Calculated properties

Within PET-OMat-S (machine-learned potential), TaPt2Al2Ge (I4/mmm) is found to have a unit-cell volume (Z = 4) of 373.8 Å³ and a volume per atom of 15.57 Å³.
rhombohedral Cd1 Mg1 O4 Zn2 (No. 160) was studied in SevenNet-l3i5 (machine-learned potential), where its unit-cell volume (hexagonal axes) equals 322.3 Å³ and its number of formula units Z equals 3.
Within r2SCAN, orthorhombic strontium lutetium oxide (No. 63) is found to have a unit-cell volume (28 atoms) of 394.2 Å³.
scandium aluminate perovskite (No. 62) was studied in r2SCAN, where its unit-cell volume equals 185.6 Å³ and its number of formula units Z equals 4.
Within rigid-ion Morse (force field), monoclinic Ge3 O12 Sn1 Zn4 (No. 8) is found to have a unit-cell volume of 578.5 Å³ and a number of atoms in the cell of 40.
Within r2SCAN, Cu3PS4 (Pmn21) is found to have a unit-cell volume of 275.2 Å³ and a number of atoms in the cell of 16.
BaNi2As2 (P-3m1) was studied in r2SCAN, where its unit-cell volume equals 102.8 Å³ and its number of atoms in the cell equals 5.
Within r2SCAN+D4, Zr3Te2 (I4/mmm) is found to have a unit-cell volume (Z = 2) of 260.1 Å³ and a volume per atom of 26.01 Å³.